DFT results

Compound  Space group  Case  Functional  Result
MgV5O10  P1  -  r2SCAN + SOC  magnetic anisotropy energy density 0.063 MJ/m³; E_MAE 0.014 meV per magnetic atom; spin magnetization 0.47 T
delafossite CoCuO2  -  absolute temperature 300 K  r2SCAN+U  phonon thermal conductivity 120 W/(m K); phonon thermal conductivity of the isotopically pure crystal 120 W/(m K); phonon thermal conductivity κph in grains of size 100 nm 46 W/(m K); lattice thermal diffusivity 40 mm²/s; isochoric heat capacity Cv 2.99 MJ/(m³ K); anharmonic phonon line width in % of frequency (heat-capacity-weighted average) 1.2
SrAl4Se7  Pmn21  -  r2SCAN+rVV10  calculated band gap 3.1 eV
SnRh4Sc3  R-3m, #166  -  r2SCAN  heat of formation -1.0 eV atom⁻¹